At the rVV10 level, SnGe2Si3C6 (P-62m) shows a unit cell volume (12 atoms) of 196.5 Å³ and a volume per atom of 16.37 Å³.

According to MACE-MPA-0 (machine-learned potential), GeSi8C (R3m) has a unit cell volume (hexagonal axes) of 564.3 Å³, a number of atoms in the cell of 30 and a volume per atom of 18.81 Å³.

At the DFT-r2SCAN level, PbSnS2 (Pmmm) shows a cell volume (Z = 3) of 307.5 Å³ and a volume per atom of 25.63 Å³.

According to DFT-HSE06, LaKSe2 (R-3m) has a volume of the conventional unit cell (hexagonal axes) of 390.2 Å³, a number of atoms in the cell of 12 and a volume per atom of 32.52 Å³.

According to DFT-r2SCAN, GaB2As3 (P3m1) has a unit cell volume of 198.0 Å³ and a number of atoms in the cell of 12.

According to MS-PBEl, RuOsTiSi (F-43m) has a unit-cell volume (Z = 4) of 214.5 Å³ and a volume per atom of 13.40 Å³.

At the DFT-PBE level, ZrSi5C3Ge3 (P3m1) shows a volume of the conventional unit cell of 200.5 Å³, a number of formula units Z of 1 and a volume per atom of 16.71 Å³.

According to r2SCAN+rVV10, BiCuTiO4 (P21/c) has a volume of the unit cell of 669.8 Å³ and a number of formula units Z of 8.

At the r2SCAN+rVV10 level, CrAgP2Se6 (C2) shows a unit-cell volume (Z = 2) of 465.8 Å³ and a volume per atom of 23.29 Å³.

According to DFT-HSE06, Li2SiSe3 (Cc) has a volume of the conventional unit cell of 550.1 Å³ and a number of formula units Z of 4.

At the r2SCAN+rVV10 level, C20H16Cl2O4 (P-1) shows a unit cell volume of 417.5 Å³ and a number of formula units Z of 1.

At the DFT-r2SCAN level, InLiSi2N4 (I-4) shows a unit cell volume (16 atoms) of 172.5 Å³.

At the DFT-r2SCAN level, Ir6CrW (P-6m2) shows a unit cell volume (Z = 1) of 113.0 Å³.

According to DFT-r2SCAN, AlBa3Sb3 (Cmce) has a cell volume of 2195 Å³ and a number of atoms in the cell of 56.

According to r2SCAN+rVV10, AlCuSiTe4 (I-4) has a cell volume V of 399.0 Å³, a number of formula units Z of 2 and a volume per atom of 28.50 Å³.

According to r2SCAN+rVV10, BiAl2InSb2 (P3m1) has a unit cell volume (Z = 1) of 190.9 Å³.

At the r2SCAN+rVV10 level, Al7Ga6Sb13 (R3) shows a volume of the conventional unit cell (hexagonal axes, 78 atoms) of 2250 Å³.

According to MS0, Ba3Na3AsSb2 (P-62m) has a cell volume V (9 atoms) of 305.1 Å³.

At the DFT-PBE level, NbTaO5 (Pmn21) shows a conventional cell volume of 199.1 Å³ and a number of formula units Z of 2.

At the DFT-r2SCAN level, Hf2Ni2H (Amm2) shows a cell volume V (10 atoms) of 130.4 Å³ and a volume per atom of 13.04 Å³.

According to PET-OMat-S (machine-learned potential), CrLiGe2O6 (C2/c) has a volume of the conventional unit cell of 466.4 Å³ and a number of atoms in the cell of 40.

According to r2SCAN+U, V2PdMgO6 (P-1) has a unit-cell volume of 241.4 Å³, a number of formula units Z of 2 and a volume per atom of 12.07 Å³.

According to PET-MAD-S 1.6 (machine-learned potential), HfS2 (Fd-3m) has a volume of the unit cell (48 atoms) of 1111 Å³.

According to DFT-r2SCAN, Ir5Ni3Na4B8 (P2) has a unit cell volume of 267.2 Å³ and a number of formula units Z of 1.